Simulation summary

DFT-r2SCAN predicts that cubic IrMo2Ti [F-43m] (on the lattice of TiMo2Al) has a density of states within about 0.2 eV of the Fermi energy of 0.772 states/eV per atom, a mean Fermi speed of 3.427 10⁵ m/s, a direction-averaged Drude plasma frequency of 4.116 eV and a direction-averaged ρλ of 11.68 10⁻¹⁶ Ω m².
DFT-HSE06 gives tetragonal B2LaTi2 [I4/mmm] a density of states within about 0.2 eV of the Fermi energy of 0.311 states/eV per atom.
DFT-r2SCAN predicts that tetragonal IrZr [P4/mmm] has a density of states within about 0.2 eV of the Fermi energy of 0.860 states/eV per atom, a mean Fermi speed of 5.102 10⁵ m/s, a shear modulus (VRH average) of 54.20 GPa, a Hill Young's modulus EH of 149.4 GPa, an elastic stiffness constant C11 of 266.5 GPa and an elastic stiffness constant C12 of 152.2 GPa.
PBEsol+SOC predicts that trigonal Bi2Li3Sc [P-3m1] (on the lattice of Li3YBi2) has a density of states within about 0.2 eV of the Fermi energy of 0.223 states/eV per atom.
HISS predicts that the (11-20) surface plane of trigonal CNNb2 [P3m1] (7.7 Å film) has a density of states within about 0.2 eV of the Fermi energy of 0.311 states/eV per atom.
DFT-r2SCAN gives tetragonal Sn2Zr [I4/mcm] a density of states within about 0.2 eV of the Fermi energy of 0.404 states/eV per atom.
optPBE-vdW predicts that Ta5Cr2 [R-3m] (+1.5% biaxial strain in the (0001) plane, other dimensions held) has a density of states within about 0.2 eV of the Fermi energy of 1.143 states/eV per atom, a strain-induced change in total energy of 9.890 meV per atom and a mean biaxial stress (tension positive) of 6.286 GPa.
HSE12 gives Zr4GeSi [I422] a density of states within about 0.2 eV of the Fermi energy of 0.361 states/eV per atom.
DFT-HSE06 gives V6CuNi [Pm-3] a density of states within about 0.2 eV of the Fermi energy of 0.940 states/eV per atom.
DFT-r2SCAN predicts that tetragonal Al4Ga3SiSr2 [P-4m2] has a density of states within about 0.2 eV of the Fermi energy of 0.202 states/eV per atom.
DFT (LDA) predicts that orthorhombic Ba2HfRh2Sb4Ti [C222] has a density of states within about 0.2 eV of the Fermi energy of 0.472 states/eV per atom.
DFT-PBEsol gives the (1 0 0) surface plane of tetragonal Ga2Sc2Zr [P4/mbm] (11.4 Å film) a density of states within about 0.2 eV of the Fermi energy of 1.191 states/eV per atom.
MS0 predicts that tetragonal Ni3P2 [P-4m2] has a density of states within about 0.2 eV of the Fermi energy of 0.676 states/eV per atom.
DFT-PBEsol gives the (1 0 0) surface plane of tetragonal Au2GaLaZn [I-4m2] (6.5 Å film) a density of states within about 0.2 eV of the Fermi energy of 0.673 states/eV per atom.
vdW-DF3-opt1 predicts that tetragonal Ca2Mo2NO5 [P4/mmm] has a density of states within about 0.2 eV of the Fermi energy of 0.235 states/eV per atom.
BLYP gives IrPt2CoAl4 [Cmmm] a density of states within about 0.2 eV of the Fermi energy of 0.297 states/eV per atom.
OFR2 predicts that rhombohedral AlBaCoZn [R3m] (+3% biaxial strain in the (11-20) plane) has a density of states within about 0.2 eV of the Fermi energy of 0.814 states/eV per atom and a mean Fermi speed of 3.088 10⁵ m/s.
HISS gives the (1 1 1) surface plane of cubic GaTi3 [Pm-3m] (9.2 Å film) a density of states within about 0.2 eV of the Fermi energy of 0.768 states/eV per atom.
DFT-HSE06 gives monoclinic GeMg2Pt2Si3Sr2 [C2] (remark: doubtful) a density of states within about 0.2 eV of the Fermi energy of 0.308 states/eV per atom.
optPBE-vdW predicts that orthorhombic CdSe2Sn [Pmmn] (on the lattice of SnZnSe2) has a density of states within about 0.2 eV of the Fermi energy of 0.037 states/eV per atom.
DFT-PBEsol predicts that hexagonal In2LiPtTi2 [P-6m2] (on the lattice of Ti2PtPdIn2) has a density of states within about 0.2 eV of the Fermi energy of 0.808 states/eV per atom, a direction-averaged Drude plasma frequency of 3.509 eV, a Drude plasma frequency for light polarized in the basal plane of 1.986 eV, a free-carrier plasma energy in the c direction of 5.390 eV, a direction-averaged ρλ of 12.84 10⁻¹⁶ Ω m² and a ρλ perpendicular to the c-axis of 35.42 10⁻¹⁶ Ω m².
MS-PBEl gives trigonal Ag3Cu4Sn3 [P3m1] (-4.5% biaxial strain in the (0001) plane) a density of states within about 0.2 eV of the Fermi energy of 0.364 states/eV per atom.
GFN1-xTB (tight binding) predicts that monoclinic Nb2PtSe6 [C2/m] (at 3 GPa) has a density of states within about 0.2 eV of the Fermi energy of 0.429 states/eV per atom.
DFT-PBEsol predicts that Sn3Cu2In [P-6m2] has a density of states within about 0.2 eV of the Fermi energy of 0.419 states/eV per atom, a direction-averaged Drude plasma frequency of 8.123 eV, a Drude plasma frequency for light polarized in the basal plane of 8.442 eV, a free-carrier plasma energy in the c direction of 7.445 eV, a direction-averaged ρλ of 8.729 10⁻¹⁶ Ω m² and a ρλ perpendicular to the c-axis of 8.379 10⁻¹⁶ Ω m².